Q: What does DFT-HSE06 give for the Ga–Cl complex (Ga_Al–Cl_O) in alpha-alumina?
A: The binding energy (positive if they attract) (Cl_O(+1) + Ga_Al(+1) → Cl_O–Ga_Al(+2)) is 0.02 eV and the binding energy (positive if they attract) (Cl_O(+1) + Ga_Al(0) → Cl_O–Ga_Al(+1)) is 0.15 eV.

Q: What does PBE0 give for the O–Si complex (O_i–Si_Hf) in monoclinic hafnium oxide (remark: some electrons of Si_Hf–O_i(-4) may be the host's own; Si_Hf–O_i(-4) may not be converged; some electrons of Si_Hf(-2) may be the host's own)?
A: The binding energy (positive if they attract) (Si_Hf(-2) + O_i(-2) → Si_Hf–O_i(-4)) is -0.03 eV.

Task: estimate the PBE0 result for the Hf–Cl complex (Hf_Zr–Cl_O) in monoclinic zirconia (remark: Cl_O–Hf_Zr(+3) has rearranged away from the named sites; the host may rearrange around Cl_O–Hf_Zr(+3); the host may rearrange around Cl_O(+3)).
Answer: binding energy (positive if they attract) (Cl_O(+3) + Hf_Zr(0) → Cl_O–Hf_Zr(+3)) 0.00 eV

Task: estimate the DFT-HSE06 result for the vacancy–Hf complex (V_Zn–Hf_In) in IGZO (InGaZnO4) [P2/m, no. 10] (chemically ordered alloy) (remark: the host may rearrange around Hf_In–v_Zn(+2); a lower state of Hf_In–v_Zn(+2) may be missing; the host may rearrange around v_Zn(+1); a lower state of v_Zn(+1) may be missing).
Answer: binding energy (positive if they attract) (Fermi level at the valence band's top) -0.64 eV